At the DFT-r2SCAN level, Zr2Pt2Ag in P4/mbm shows a bulk resistivity times mean free path along the axis where the product is largest of 13.7 ×10⁻¹⁶ Ω m².

At the DFT-r2SCAN level, YNiPb in #62 shows a bulk resistivity times mean free path along the axis where the product is largest of 27.0 ×10⁻¹⁶ Ω m².